First-principles data

Compound	Space group	Method	net magnetic moment μ [μB per atom]
LiScO2	I41/amd	r²SCAN	0.00